VZrPtS$_6$ [P3m1, #156] by rVV10 -> lowest zone-center optical phonon frequency (negative if imaginary) -127.1 cm^-1
BaAlZn$_2$Ga$_2$ [P-3m1, #164] by PBEsol -> lowest zone-center optical phonon frequency (negative if imaginary) 45.58 cm^-1
MgNb$_2$Ni$_3$ [P4/mmm, #123], (001) biaxial strain, ε$_∥$ = +1.6%, ε$_⊥$ = 0 by PET-OMAD-S (machine-learned potential) -> lowest zone-center optical phonon frequency (negative if imaginary) 82.59 cm^-1
Ta$_2$W$_2$Mo [C2/m, #12] by EAM (force field) -> lowest zone-center optical phonon frequency (negative if imaginary) 90.52 cm^-1